Computed values

DFT-PBEsol gives HfTiCo2Ge4 (P4mm) a cell volume (8 atoms) of 117.4 Å³ and a volume per atom of 14.68 Å³.
HISS gives Nb<sub>6</sub>MnAl intermetallic (Pm-3, #200) a cell volume V of 132.2 Å³, a number of atoms in the cell of 8 and a volume per atom of 16.53 Å³.
r2SCAN+rVV10 gives the magnesium manganese telluride MgMnTe<sub>2</sub> (P-4m2, #115) a conventional cell volume of 128.6 Å³ and a number of formula units Z of 1.
DFT-PBEsol predicts that Tl<sub>2</sub>Ga<sub>2</sub>SeTe<sub>3</sub> (Fmm2, #42) has a cell volume of 909.0 Å³ and a number of formula units Z of 4.
DFT-r2SCAN gives the manganese cobalt antimonide Mn<sub>2</sub>Co<sub>5</sub>Sb (R-3m, #166) a conventional cell volume (hexagonal axes, 24 atoms) of 300.7 Å³.
DFT (LDA) gives Mo (I4/mmm, #139) a volume of the conventional unit cell (2 atoms) of 30.58 Å³.
PET-MAD-S 1.6 (machine-learned potential) predicts that In<sub>4</sub>SnC<sub>2</sub>Te (P-6m2, #187) has a cell volume V of 160.8 Å³ and a number of formula units Z of 1.
r2SCAN+D3(BJ)-ATM gives ScIrGa<sub>2</sub> intermetallic (Cmcm, #63) a unit cell volume (Z = 4) of 264.5 Å³ and a volume per atom of 16.53 Å³.